Simulation summary

With r2SCAN, we obtain for Cu$_3$TiO$_4$ (P-1, no. 2) a total magnetic moment per atom of 0.00 μB/atom.